## α-VO(TeO3), temperature: 300 K
r2SCAN+U results
lattice thermal conductivity: 7.7 W/(m K)
isotopically pure lattice thermal conductivity: 7.7 W/(m K)
lattice thermal conductivity in 100 nm grains: 4.5 W/(m K)
lattice thermal diffusivity: 3.2 mm²/s
isochoric heat capacity: 2.42 MJ/(m³ K)
heat capacity weighted anharmonic linewidth percent of frequency: 1.4

## Ag2CdO4 (I41/amd), temperature: 300 K
r2SCAN results
lattice thermal conductivity: 12 W/(m K)
isotopically pure lattice thermal conductivity: 13 W/(m K)
lattice thermal conductivity in 100 nm grains: 9.4 W/(m K)
lattice thermal diffusivity: 5.4 mm²/s
isochoric heat capacity: 2.32 MJ/(m³ K)
heat capacity weighted anharmonic linewidth percent of frequency: 2.0

## In2Se2S (C2/m), at 600 K
r2SCAN+rVV10 results
lattice thermal conductivity: 1.2 W/(m K)
isotopically pure lattice thermal conductivity: 1.2 W/(m K)
lattice thermal conductivity in 100 nm grains: 0.98 W/(m K)
lattice thermal diffusivity: 0.78 mm²/s
isochoric heat capacity: 1.51 MJ/(m³ K)
heat capacity weighted anharmonic linewidth percent of frequency: 7.5

## Zn2Si2SbAs3 (C2), temperature: 300 K
r2SCAN results
lattice thermal conductivity: 17 W/(m K)
isotopically pure lattice thermal conductivity: 17 W/(m K)
lattice thermal conductivity in 100 nm grains: 6.2 W/(m K)
lattice thermal diffusivity: 10 mm²/s
isochoric heat capacity: 1.64 MJ/(m³ K)
heat capacity weighted anharmonic linewidth percent of frequency: 0.53

## YCuS2 (Pnma), temperature: 300 K
r2SCAN results
lattice thermal conductivity (a): 1.8 W/(m K)
lattice thermal conductivity (b): 2.0 W/(m K)
lattice thermal conductivity (c): 1.5 W/(m K)

## BaCa4Cu2N4 (P4/ncc), temperature: 600 K
r2SCAN results
lattice thermal conductivity: 2.1 W/(m K)
isotopically pure lattice thermal conductivity: 2.1 W/(m K)
lattice thermal conductivity in 100 nm grains: 1.7 W/(m K)
lattice thermal diffusivity: 1.0 mm²/s
isochoric heat capacity: 2.07 MJ/(m³ K)
heat capacity weighted anharmonic linewidth percent of frequency: 3.6

## Cs2LiAsO4 (Cmc21), temperature: 300 K
r2SCAN results
lattice thermal conductivity: 1.0 W/(m K)
isotopically pure lattice thermal conductivity: 1.0 W/(m K)
lattice thermal conductivity in 100 nm grains: 0.86 W/(m K)
lattice thermal diffusivity: 0.57 mm²/s
isochoric heat capacity: 1.76 MJ/(m³ K)
heat capacity weighted anharmonic linewidth percent of frequency: 4.7

## Sc2GeBr2 (R-3m), at 300 K
r2SCAN+rVV10 results
lattice thermal conductivity (a): 9.0 W/(m K)
lattice thermal conductivity (b): 9.0 W/(m K)
lattice thermal conductivity (c): 0.97 W/(m K)

## Ca2InAlSe5 (Cmc21), at 300 K
r2SCAN+rVV10 results
lattice thermal conductivity: 1.0 W/(m K)
isotopically pure lattice thermal conductivity: 1.0 W/(m K)
lattice thermal conductivity in 100 nm grains: 0.90 W/(m K)
lattice thermal diffusivity: 0.62 mm²/s
isochoric heat capacity: 1.61 MJ/(m³ K)
heat capacity weighted anharmonic linewidth percent of frequency: 3.6

## AgScTe2O8 (Cmmm), temperature: 300 K
r2SCAN results
lattice thermal conductivity: 6.2 W/(m K)
isotopically pure lattice thermal conductivity: 6.2 W/(m K)
lattice thermal conductivity in 100 nm grains: 4.8 W/(m K)
lattice thermal diffusivity: 2.4 mm²/s
isochoric heat capacity: 2.55 MJ/(m³ K)
heat capacity weighted anharmonic linewidth percent of frequency: 2.5

## TiGeO4 (I-4m2), temperature: 600 K
r2SCAN results
lattice thermal conductivity: 9.8 W/(m K)
isotopically pure lattice thermal conductivity: 9.8 W/(m K)
lattice thermal conductivity in 100 nm grains: 7.0 W/(m K)
lattice thermal diffusivity: 2.9 mm²/s
isochoric heat capacity: 3.42 MJ/(m³ K)
heat capacity weighted anharmonic linewidth percent of frequency: 3.5

## FeIn2TeO8 (Cmmm), temperature: 300 K
r2SCAN+U results
lattice thermal conductivity: 12 W/(m K)
isotopically pure lattice thermal conductivity: 12 W/(m K)
lattice thermal conductivity in 100 nm grains: 8.3 W/(m K)
lattice thermal diffusivity: 4.3 mm²/s
isochoric heat capacity: 2.69 MJ/(m³ K)
heat capacity weighted anharmonic linewidth percent of frequency: 2.0

## Y3AlO6 (Cmc21), temperature: 600 K
r2SCAN results
lattice thermal conductivity (a): 2.8 W/(m K)
lattice thermal conductivity (b): 2.3 W/(m K)
lattice thermal conductivity (c): 3.5 W/(m K)

## lead polonide (Fm-3m), temperature: 300 K
r2SCAN+rVV10 results
lattice thermal conductivity: 1.8 W/(m K)
isotopically pure lattice thermal conductivity: 1.8 W/(m K)
lattice thermal conductivity in 100 nm grains: 1.6 W/(m K)
lattice thermal diffusivity: 1.6 mm²/s
isochoric heat capacity: 1.14 MJ/(m³ K)
heat capacity weighted anharmonic linewidth percent of frequency: 6.5

## smithsonite (zinc carbonate), temperature: 600 K
r2SCAN results
lattice thermal conductivity (a): 2.9 W/(m K)
lattice thermal conductivity (b): 2.9 W/(m K)
lattice thermal conductivity (c): 2.8 W/(m K)

## LiCa2SiN3 (P21/c), at 600 K
r2SCAN results
lattice thermal conductivity: 2.1 W/(m K)
isotopically pure lattice thermal conductivity: 2.1 W/(m K)
lattice thermal conductivity in 100 nm grains: 1.9 W/(m K)
lattice thermal diffusivity: 0.71 mm²/s
isochoric heat capacity: 2.99 MJ/(m³ K)
heat capacity weighted anharmonic linewidth percent of frequency: 5.6